Calculated properties

1. Cu4SnSiSe2Te4 [Cm]: PBEsol density of states within about 0.4 eV of the Fermi energy 0.285 states/eV per atom, ΔH_mix relative to Cu2SiSeTe2 (Cmc21) and Cu2SnSeTe2 (Cmc21) 2.328 meV per atom
2. Ba2HfS4 [I4/mmm]: r2SCAN+rVV10 average volume of barium atoms by Bader partitioning 27.6 Å3, average volume of hafnium atoms by Bader partitioning 11.7 Å3, average volume of sulfur atoms by Bader partitioning 31.0 Å3
3. Fm-3m rubidium fluoride (100) on a Pm-3m cesium lead chloride (100) substrate: r2SCAN+rVV10 work of separation W_sep 0.388 J/m2, minimum distance across the interface d_min 2.63 Å, potential step due to the interface dipole -1.58 eV
4. La3Cu3Sb4 [I-43d], H interstitial: HSE06 E(+/0) - E_VBM 0.54 eV, E_CBM - E(+/0) 0.00 eV